## Mg3Rh4Ti (R-3m, rhombohedral)
PBEsol results
unit cell volume (hexagonal axes, 24 atoms): 346.9 Å³
volume per atom: 14.46 Å³

## AcHNaSb (P-6m2, hexagonal)
MACE-MPA-0 (machine-learned potential) results
volume of the unit cell: 93.23 Å³
number of atoms in the cell: 4

## InN5Sc3Y (R3m, rhombohedral)
r2SCAN results
unit cell volume (hexagonal axes, Z = 3): 368.1 Å³

## Ga2Al2B3As7 (I-4m2)
r2SCAN+D3(BJ)-ATM results
unit cell volume (Z = 2): 517.9 Å³

## HfPRh (Pnma, orthorhombic)
PET-OMat-S (machine-learned potential) results
unit-cell volume (Z = 4): 181.6 Å³
volume per atom: 15.13 Å³

## AsInS4 (P2/m, monoclinic)
vdW-DF3-opt2 results
cell volume V (Z = 1): 125.0 Å³

## B3 MgTe
r2SCAN results
unit cell volume (8 atoms): 270.0 Å³
volume per atom: 33.74 Å³

## CN2Zr3 (Immm, orthorhombic)
SevenNet-0 (machine-learned potential) results
cell volume: 151.5 Å³
number of formula units Z: 2